| crystal | symmetry | functional | remark | formation enthalpy [eV/atom] | experimental value |
|---|---|---|---|---|---|
| tetragonal NbTa<sub>2</sub>Mo<sub>5</sub> | I4/mmm, tetragonal | rev-vdW-DF2 | doubtful: it includes the strain energy of another functional's geometry | -0.15 | - |
| tetragonal LiTlMg<sub>4</sub>Zn<sub>2</sub>O<sub>8</sub> | I4/mmm, tetragonal | r2SCAN | - | -2.14 | - |
| orthorhombic Ca<sub>4</sub>SiO<sub>2</sub> | Amm2, orthorhombic | r2SCAN | - | -2.05 | - |
| cubic YBi | Pm-3m, cubic | PET-OMat-S (machine-learned potential) | - | -0.61 | YBi (NaCl type, Fm-3m): formation enthalpy -44 kcal/mol, or -0.954 eV/atom |
| tetragonal V<sub>3</sub>AgCu | I4mm, tetragonal | MS-B86bl | - | 0.08 | - |
| monoclinic Zr<sub>3</sub>Ti<sub>2</sub>NbNi<sub>9</sub> | Cm, monoclinic | BEEF-vdW | doubtful: it includes the strain energy of another functional's geometry | -0.27 | - |
| monoclinic Cu<sub>2</sub>Ga<sub>2</sub>SeS<sub>3</sub> | C2, monoclinic | r2SCAN | - | -0.67 | - |
| orthorhombic Zr<sub>2</sub>Ir<sub>3</sub>Ni<sub>3</sub> | Pmmm, orthorhombic | optPBE-vdW | doubtful: it includes the strain energy of another functional's geometry | -0.61 | - |
| orthorhombic La<sub>2</sub>AlSi | Amm2, orthorhombic | r2SCAN | - | -0.67 | - |
| tetragonal Sn<sub>2</sub>SO<sub>5</sub> | P-42<sub>1</sub>c, tetragonal | LDA | doubtful: it includes the strain energy of another functional's geometry | -1.68 | - |
| rhombohedral La<sub>8</sub>Ir<sub>3</sub>PtAu<sub>4</sub> | R-3m, rhombohedral | r2SCAN | - | -0.91 | - |
| monoclinic Na<sub>2</sub>MoF<sub>5</sub> | C2/c, monoclinic | r2SCAN+U | - | -2.92 | - |
| hexagonal GaSi<sub>2</sub>Sb | P6<sub>3</sub>mc, hexagonal | r2SCAN+rVV10 | - | 0.03 | - |
| La3Ni2Si4 | C2/m | r2SCAN | - | -0.82 | - |
| cubic ordered Ta<sub>0.75</sub>Nb<sub>0.25</sub>B | Pm-3m, cubic | r2SCAN | - | -0.71 | - |
| monoclinic Mg<sub>2</sub>BeCd<sub>2</sub>HgSe<sub>6</sub> | Pm, monoclinic | PBEsol | - | -0.71 | - |